DFT results

Compound; Symmetry; System; measured; Functional; Remark; Result
Cs2Ag2BaCl6; C2/m; -; -; r2SCAN+rVV10; -; m_e* 0.49 m_e
skutterudite iridium triarsenide; -; Ge(As); -; r2SCAN with HSE06 band edges; Its formation energy is below zero at every Fermi level, so either the crystal takes up this defect in bulk, or a competing phase that would limit it isn't listed; "(0/-) thermodynamic transition level above the valence band edge 0.00 eV; (0/-) thermodynamic transition level below the conduction band edge 0.75 eV"
orthorhombic Mo1 N2 Sn1; Aem2; -; -; r2SCAN+rVV10; -; V/N 14.3 Å3/atom
F-43m CdTe(110) on F-43m InSb(110); -; -; the interface of InSb with CdTe: valence band offset = 0.87 eV (in size, (100) face, room temperature deposit, not ordered, abrupt interface, soft X-ray photoemission); r2SCAN+rVV10 with HSE06 band edges; -; "VBO (film − the substrate) -0.737 eV; CBO (film − the substrate) 0.466 eV"